Calculated properties

Formula, Symmetry, Method, Magnetic moment [μ_B/atom]
MnZnO3, R3c, r2SCAN, 0.00